Computed values

formula  symmetry  case  theory  remark  result  observed
FePd3Ag  #63  -  vdW-DF  -  magnetic moment 0.8 μB per atom  -
GdIn3S6  #11  -  DFT-r2SCAN  -  electron mass (at 7° from [10−1]) 0.23 m_e; electron mass (along b) 0.24 m_e; electron mass (at 5° from [101]) 0.40 m_e  -
La2RhN3(0 0 1)  #71  N termination above La  DFT-r2SCAN  -  work function 3.0 eV  -
Cu2MnHfS4  #121  ε_biax = +2% in the (010) plane  PBEsol+DMFT  -  largest lasting moment of a d shell in the paramagnet 4.771 μB; largest instantaneous moment of a d shell 4.796 μB  -
La3Y2Ir2  #12  -  DFT-r2SCAN  -  wavelength (dip in reflectance) 460 nm; reflectance (dip in reflectance) 44 %  -
MgTi3N4  Cmmm  -  DFT-r2SCAN  -  shear modulus 200 GPa; Young's modulus 478 GPa  -
Ba4Te3O  #221  -  r2SCANh  doubtful: it includes the strain energy of another functional's geometry  energy of mixing from BaO and BaTe in the Fm-3m structure 345.3 meV/atom  -
Fe5Ni2  #139  -  DFT-r2SCAN  -  colour CIELAB (L*) 81; colour CIELAB (a*) 0.00; colour CIELAB (b*) 4; colour CIELAB (C*) 4  -
Ti4ZrV3C4  #160  -  DFT-PBEsol  -  bulk modulus 158 GPa  -
CaCdHf2O6  #146  temperature: 300  Boltzmann equation in r2SCAN  -  mean lattice thermal conductivity in r2SCAN at 300 K 7 W/(m K); lattice thermal conductivity in its worst direction at 300 K by the Boltzmann equation in r2SCAN 5.61 W/(m K); ratio of the best direction's lattice thermal conductivity to the worst's at 300 K by the Boltzmann equation in r2SCAN 1.38; mean width of the phonons, as a share of their frequency, at 300 K by the Boltzmann equation in r2SCAN 2.05 %; share of the lattice thermal conductivity that is tunnelling between modes at 300 K by the Boltzmann equation in r2SCAN 3.61 %  -
SrAu5  #216  -  DFT-HSE06  -  calculated band gap 0.0 eV  -
RhSb2  P21/c  Ge on Sb's site, site 4e at 0.16 0.14 0.83, in the growth that favours it most  r2SCAN with HSE06 band edges  -  formation energy with Fermi level at valence band top (charge 0) 0.44 eV; formation energy with Fermi level at valence band top (charge -1) 0.45 eV  -
Cu3SbS4  P-43m  on the lattice of Cu3AsS4  DFT-PBEsol  -  lowest optical phonon at the zone centre (negative if imaginary) 59.66 cm⁻¹  -
Cu2MgSiSe2S2  #42  selenium monovacancy (VSe), optimal growth conditions for forming the defect  r2SCAN with HSE06 band edges  -  formation energy with Fermi level at valence band top (charge +2) 1.50 eV; formation energy with Fermi level at valence band top (charge +1) 2.21 eV; formation energy with Fermi level at valence band top (charge 0) 2.25 eV  -
Sn5TeSe4  C2/m  at 3 GPa  DFT-PBEsol  -  volume 26 Å³ per atom  -
CsTl2Cu2F7  Immm  -  DFT-r2SCAN  -  energy above hull 41 meV/atom; cohesive energy 3.62 eV/atom; density 6.82 g/cm³; formation energy with spin-orbit coupling -2.022 eV/atom  -
PbBi4Te7  #164  -  r2SCAN+rVV10  -  formation energy -0.3 eV per atom  formation enthalpy -253 kJ/mol (298 K)
LaPtSb  #194  -  r2SCAN+rVV10  -  quadrupole coupling size (Sb) 193 MHz; highest NQR line (Sb) 58.0 MHz  -
MgZn2Te3  #9  magnesium monovacancy (VMg), optimal growth conditions for forming the defect  r2SCAN+rVV10 with HSE06 band edges  further charges may be stable  formation energy with Fermi level at valence band top (charge -1) 2.21 eV; formation energy with Fermi level at valence band top (charge -2) 3.22 eV  -
8H-SiC  #186  aluminum at the carbon position (AlC), growth environment in which the defect forms most readily, lattice site 2b (1/3, 2/3, 0.22)  r2SCAN with HSE06 band edges  further charges may be stable  formation energy with Fermi level in mid gap 7.27 eV  -
RbInS2  #15  -  vdW-DF2  -  calculated band gap 1.7 eV  -
ordered Mg1.5Zn0.5VO4  #166  under uniaxial strain of +2.4% in the [0001] direction  PBEsol+U  -  magnetic moment 0.1 μB per atom  -
Lu2Cr3O12  #70  -  DFT-HSE06  -  calculated band gap 3.3 eV  -
orthorhombic TlO4Cl(1 0 0)  #62  9.3 Å slab  HISS  -  calculated band gap 6.9 eV  -
Cu2NiO4  #12  -  r2SCAN+U  -  magnetic moment 0.0 μB per atom  -
Cs2Pt3S4  #69  absolute temperature 600 K  r2SCAN+rVV10  -  cubic forces at classical thermal displacements percent of harmonic 28; four phonon percent of heat carrying phonons scattering 21; tunnelling percent of conductivity 7  -
BeCdGe2P4  #82  -  DFT-r2SCAN  signs depend on the cell's orientation  second-harmonic coefficient (d14) -69.8 pm/V; second-harmonic coefficient (d31) -13.6 pm/V  -
Cd4Be3Si3O12Se  #218  -  DFT-r2SCAN  -  electrons per atom (filled shells, Cd 4d) 9.9; band centre from the valence band top (filled shells, Cd 4d) -6.12 eV; electrons per atom (filled shells, Si 3p) 0.9; band centre from the valence band top (filled shells, Si 3p) -3.76 eV; electrons per atom (filled shells, O 2p) 5.2; band centre from the valence band top (filled shells, O 2p) -2.33 eV  -
La(CO3)F  P-62m  Mg on La's site, in the growth that favours it most  r2SCAN with HSE06 band edges  further charges may be stable; The perfect crystal gains by a distortion that a defect or a carrier set off in another calculation, so it is probably unstable at 0 K, and these numbers are for the undistorted form  formation energy with Fermi level at valence band top (charge -1) 3.90 eV  -
Mn2FeGe5  P-4n2  -  DFT-r2SCAN  -  field gradient Vzz (Fe) 1.90 ×10²¹ V/m²  -
monoclinic TaNi3  -  -  LAK  -  spin moment of Ni 0.00 μB  -
vaterite-type YBO3  C2/c  holes  HSE06 with spin–orbit coupling  -  highest power factor over relaxation time (300 K) 17 ×10¹⁰ W/(m K² s); highest power factor over relaxation time (600 K) 24 ×10¹⁰ W/(m K² s)  -